Simulation summary

According to r2SCAN+rVV10, Fm-3m NbN(100) on R-3m RbTbS2(10-14) (remark: this method failed a lab check: work of separation) has a separation work of 0.92 J m-2. According to r2SCAN+rVV10, iridium (111) in contact with Hf-terminated orthorhombic perovskite-structured strontium hafnate (010) (remark: this method failed a lab check: a work of adhesion's change between two substrates) has an ideal work of separation (W_sep) of 1.57 J m-2, a work of adhesion Wad (at most 2γ_metal) of 1.57 J m-2 and a Young's contact angle of 117 °.